Crystal; Symmetry; Theory; Result
SrAg; Pnma, No. 62; r2SCAN+rVV10; "conventional cell volume (16 atoms) 494.4 Å³; volume per atom 30.90 Å³"
GdMg6Pt3; P6_3/m, No. 176; r2SCAN; "conventional cell volume 406.4 Å³; number of atoms in the cell 20"
MoAu3Zn2; P4/mmm, No. 123; r2SCAN; "conventional cell volume (6 atoms) 94.69 Å³; volume per atom 15.78 Å³"
Sr2GaNbO6; P4/mmm, No. 123; PBEsol; conventional cell volume (10 atoms) 123.8 Å³
Na2Cr2O7; P-1; r2SCAN; conventional cell volume (Z = 2) 305.1 Å³
CsAlSe2; Ama2, No. 40; r2SCAN; "conventional cell volume 620.7 Å³; number of atoms in the cell 16; volume per atom 38.79 Å³"
wurtzite ZnS; P63mc; r2SCAN; "conventional cell volume 78.39 Å³; number of formula units Z 2"
TaPd9Ga2; I4/mmm, No. 139; r2SCAN; conventional cell volume (Z = 4) 712.6 Å³
ZnV3O7; Pnma; r2SCAN+U; conventional cell volume (44 atoms) 535.9 Å³
Hf3PtSe8; P-3m1, No. 164; HSE06+D3(BJ); "conventional cell volume (12 atoms) 273.8 Å³; volume per atom 22.82 Å³"
Ba2CaAu; P4/mmm; AM05; "conventional cell volume (Z = 1) 161.8 Å³; volume per atom 40.45 Å³"
CuAgBiO3; Pc, No. 7; PBEsol; conventional cell volume (Z = 4) 334.7 Å³
LiZn2AlSe4; I-4, No. 82; SevenNet-l3i5 (machine-learned potential); conventional cell volume (Z = 2) 374.7 Å³
Fe2PtPd; P4/mmm, No. 123; EAM (force field); "conventional cell volume 104.7 Å³; number of formula units Z 2"
In2B2PAs3; Cm, No. 8; r2SCAN; conventional cell volume (Z = 2) 315.1 Å³
RuCo2Ni3Al6; Pmm2, No. 25; HISS; "conventional cell volume 143.9 Å³; number of atoms in the cell 12; volume per atom 11.99 Å³"
YScSe2; P-3m1, No. 164; PET-OMat-S (machine-learned potential); "conventional cell volume 91.10 Å³; number of formula units Z 1"
RuTa3S8; Imm2, No. 44; optB86b-vdW; "conventional cell volume 446.2 Å³; number of atoms in the cell 24; volume per atom 18.59 Å³"
L11 CuPt; R-3m, No. 166; PBE; "conventional cell volume (hexagonal axes) 84.05 Å³; number of atoms in the cell 6"
Ru2O2BrF3; C2, No. 5; r2SCAN+rVV10; "conventional cell volume 239.6 Å³; number of formula units Z 2"
BaAg2SiS3Se; Cm, No. 8; PBEsol; conventional cell volume (16 atoms) 366.5 Å³
La2YCu3O6; C2/m, No. 12; PBEsol; "conventional cell volume (Z = 2) 402.8 Å³; volume per atom 16.78 Å³"
SiGe; P6_3/mmc, No. 194; PBE; conventional cell volume (4 atoms) 73.91 Å³
Ag2InGaSe4; I-4, No. 82; PBE; "conventional cell volume (16 atoms) 437.0 Å³; volume per atom 27.31 Å³"